Computed values

According to r2SCAN+U, rhombohedral ZnMnSn₂O₆ (space group No. 146) has a Pugh ratio (K/G) of 3.04, a P-wave velocity V_P of 6.02 km s⁻¹, a shear wave velocity of 2.88 km s⁻¹, a mean sound velocity v_m of 3.24 km s⁻¹, a Debye temperature T_D of 424 K and a theoretical minimum κ_L of 1.3 W/(m·K).
According to r2SCAN, Sc3RuIr2 (space group P-3m1) (remark: metallic, and in good metals electrons carry most of the heat) has a Pugh ratio (K/G) of 2.06, a P-wave velocity V_P of 5.21 km s⁻¹, a shear wave velocity of 2.83 km s⁻¹, a mean sound velocity v_m of 3.15 km s⁻¹, a Debye temperature T_D of 369 K and a theoretical minimum κ_L of 0.94 W/(m·K).
At the r2SCAN level, monoclinic Ti₂TaNb₈ (space group No. 12) (remark: metallic, and in good metals electrons carry most of the heat) shows a Pugh ratio (K/G) of 7.00, a P-wave velocity V_P of 4.72 km s⁻¹, a shear wave velocity of 1.63 km s⁻¹, a mean sound velocity v_m of 1.86 km s⁻¹, a Debye temperature T_D of 212 K and a theoretical minimum κ_L of 0.65 W/(m·K).
At the r2SCAN level, Sm3FeGaS7 (space group P63) shows a Pugh ratio (K/G) of 2.08, a P-wave velocity V_P of 4.53 km s⁻¹, a shear wave velocity of 2.45 km s⁻¹, a mean sound velocity v_m of 2.73 km s⁻¹, a Debye temperature T_D of 293 K and a theoretical minimum κ_L of 0.68 W/(m·K).
At the r2SCAN level, cubic YCuZnIn (space group No. 216) (remark: metallic, and in good metals electrons carry most of the heat) shows a Pugh ratio (K/G) of 2.05, a P-wave velocity V_P of 4.36 km s⁻¹, a shear wave velocity of 2.37 km s⁻¹, a mean sound velocity v_m of 2.65 km s⁻¹, a Debye temperature T_D of 297 K and a theoretical minimum κ_L of 0.72 W/(m·K).
According to r2SCAN+rVV10, C23H29O4P (space group P1) has a Pugh ratio (K/G) of 2.53, a P-wave velocity V_P of 3.55 km s⁻¹, a shear wave velocity of 1.81 km s⁻¹, a mean sound velocity v_m of 2.03 km s⁻¹, a Debye temperature T_D of 287 K and a theoretical minimum κ_L of 0.90 W/(m·K).
According to r2SCAN, tetragonal La₆AgAu (space group No. 139) (remark: metallic, and in good metals electrons carry most of the heat) has a Pugh ratio (K/G) of 1.89, a P-wave velocity V_P of 3.01 km s⁻¹, a shear wave velocity of 1.67 km s⁻¹, a mean sound velocity v_m of 1.86 km s⁻¹, a Debye temperature T_D of 173 K and a theoretical minimum κ_L of 0.34 W/(m·K).
At the r2SCAN level, orthorhombic Ba₂SrO₃ (space group No. 70) shows a Pugh ratio (K/G) of 1.88, a P-wave velocity V_P of 4.88 km s⁻¹, a shear wave velocity of 2.72 km s⁻¹, a mean sound velocity v_m of 3.03 km s⁻¹, a Debye temperature T_D of 333 K and a theoretical minimum κ_L of 0.78 W/(m·K).
At the r2SCAN+rVV10 level, rhombohedral Ba₃AgUS₆ (space group No. 167) shows a Pugh ratio (K/G) of 2.85, a P-wave velocity V_P of 3.71 km s⁻¹, a shear wave velocity of 1.81 km s⁻¹, a mean sound velocity v_m of 2.04 km s⁻¹, a Debye temperature T_D of 202 K and a theoretical minimum κ_L of 0.45 W/(m·K).
At the r2SCAN level, Cu4AgAu (space group F-43m) (remark: metallic, and in good metals electrons carry most of the heat) shows a Pugh ratio (K/G) of 3.20, a P-wave velocity V_P of 4.21 km s⁻¹, a shear wave velocity of 1.98 km s⁻¹, a mean sound velocity v_m of 2.23 km s⁻¹, a Debye temperature T_D of 278 K and a theoretical minimum κ_L of 0.80 W/(m·K).
According to r2SCAN, TiV2P (space group Cmcm) (remark: metallic, and in good metals electrons carry most of the heat) has a Pugh ratio (K/G) of 1.71, a P-wave velocity V_P of 7.79 km s⁻¹, a shear wave velocity of 4.47 km s⁻¹, a mean sound velocity v_m of 4.96 km s⁻¹, a Debye temperature T_D of 617 K and a theoretical minimum κ_L of 1.6 W/(m·K).
According to r2SCAN, orthorhombic ordered Ta₀.₅Nb₀.₅As (space group No. 44) (remark: metallic, and in good metals electrons carry most of the heat) has a Pugh ratio (K/G) of 1.78, a P-wave velocity V_P of 5.58 km s⁻¹, a shear wave velocity of 3.17 km s⁻¹, a mean sound velocity v_m of 3.52 km s⁻¹, a Debye temperature T_D of 404 K and a theoretical minimum κ_L of 0.98 W/(m·K).